Al<sub>3</sub>Pd<sub>2</sub>Y (space group #191) | DFT-r2SCAN | magnetic moment: 0.00 μB/formula unit
Al<sub>6</sub>V<sub>6</sub>Hf (space group #191) | DFT-PBE | magnetic moment: 0.00 μB/formula unit
TiMnS<sub>2</sub>Br<sub>2</sub> (space group #25) | TPSS (remark: another spin order may be lower) | magnetic moment: 4.01 μB/formula unit
MnCo2B4 (space group Immm) | DFT-PBEsol (remark: other calculations of this phase find no net moment) | magnetic moment: 1.56 μB/formula unit
Co<sub>8</sub>Mn<sub>4</sub>Ge<sub>3</sub>P (space group #221) | DFT-r2SCAN | magnetic moment: 21.00 μB/formula unit
Cr<sub>2</sub>BaAs<sub>2</sub> (space group #139) | DFT-PBE (remark: not the ground state) | magnetic moment: 4.74 μB/formula unit
HgMgSeS (space group #156) | r2SCAN+rVV10 | magnetic moment: 0.00 μB/formula unit
CaHgSn (space group P63mc) | DFT-r2SCAN | magnetic moment: 0.00 μB/formula unit
CoNaCsI<sub>4</sub> (space group #82) | r2SCAN+rVV10 | magnetic moment: 3.00 μB/formula unit
Rh<sub>2</sub>Ti<sub>3</sub> (space group #139) | DFT-r2SCAN | magnetic moment: 0.00 μB/formula unit
CrAmB<sub>4</sub> (space group #65) | DFT-r2SCAN | magnetic moment: 0.00 μB/formula unit
MnAg<sub>2</sub>Cs<sub>3</sub>Cl<sub>8</sub> (space group #164) | r2SCAN+U+rVV10 | magnetic moment: 4.00 μB/formula unit